TiSnO4 (P-421m, #113) was studied in derived from HSE06, and from the study of doping limits (r2SCAN, against HSE06's band edges), where its width of the Fermi-level window between the doping limits equals 2.27 eV.